ScB3N4 (Amm2), Imm2 order
functional: r2SCAN
remark: doubtful: a label or description may not fit the structure that was computed
energy relative to the P-43m order: -236.8 meV/atom